Y3RuO7 in Amm2 / r2SCAN meta-GGA / compression modulus 134 GPa
Au₅AgLa₆ in Immm / r2SCAN meta-GGA / mean La Bader volume 23.0 Å3 / mean Ag Bader volume 28.1 Å3 / mean Au Bader volume 31.5 Å3
Ag(111)/RbNdSe₂(101̄4), fit 2 / r2SCAN+rVV10 with HSE06 band edges (remark: this method failed a lab check: a barrier's change between two metals on one substrate; 4f levels left out) / Schottky barrier height for electrons 0.646 eV / Schottky barrier height for holes 1.86 eV
Ru₇Mo in P6̄m2 / r2SCAN meta-GGA / imaginary part of the dielectric constant due to interband transitions at 3 eV 34 / imaginary part of the dielectric constant due to interband transitions at 5 eV 10
Ga₆Mg₂Sr in Immm / r2SCAN meta-GGA / Sr-site Vzz 4.20 ×10²¹ V/m² / ηQ(Sr) 0.41 / magnitude of the Sr quadrupole coupling constant 31.0 MHz / highest nuclear quadrupole resonance frequency of strontium 5.09 MHz / Mg-site Vzz -0.85 ×10²¹ V/m² / ηQ(Mg) 0.23
melt-quenched amorphous 29TiO₂-71TeO₂ (mol%) / r2SCAN+rVV10 (remark: a learned potential made the glass) / density 5.12 g/cc
Mo3N in P6322, on the lattice of Ti3N / DFT (PBEsol) (remark: without LO-TO splitting) / highest optical phonon frequency at Γ 575 cm⁻¹
Al₄CuRu₃ in Pmmm / r2SCAN+rVV10 / D(E) averaged from about 0.2 eV below to about 0.2 eV above EF 0.230 states/eV per atom
BiAlB₂O₆ in R3̄ / r2SCAN meta-GGA / compression modulus 172 GPa
CoNaCs₂F₆ in C2/m / r2SCAN+U / highest phonon frequency ω_max 521 cm⁻¹ / maximum longitudinal phonon frequency at the Gamma point 521 cm⁻¹ / ⟨ωph⟩ 210 cm⁻¹ / Debye temperature from the mean phonon frequency 403 K / largest phonon band gap 37 cm⁻¹ / E_ZPE 39.1 meV atom⁻¹
Al₂Sr₃As₄ in C2/c, Sr-site Tm (TmSr), 4e (0, 0.1, 0.25), under optimal growth conditions for forming this defect / r2SCAN+rVV10 with HSE06 band edges / formation energy (EF = Eg/2) 0.70 eV
NiV2S4 in C2/m, (40-1) surface, ending in half a plane of NiS2 over V / r2SCAN meta-GGA / work function φ 4.9 eV
ULi₂Te₃ in C2/m / r2SCAN+rVV10 / U-site μ_spin magnitude (incl. SOC) 2.05 Bohr magnetons / net spin moment with SOC 1.92 μB per formula unit
(001) NiTaB surface in Cmcm, 6.1-Å-thick slab / WC (remark: doubtful: it includes the strain energy of another functional's geometry) / γ_surf 3.4 J m⁻²
LaLuV2O8 in I-4m2 / DFT (PBEsol) / calculated lowest direct bandgap 2.980 eV
RuSbO₄ in I4₁md / r2SCAN shifted to the HSE06 gap / refractive index for 589 nm light polarised normal to the c axis 2.86 / nc(589 nm) 3.07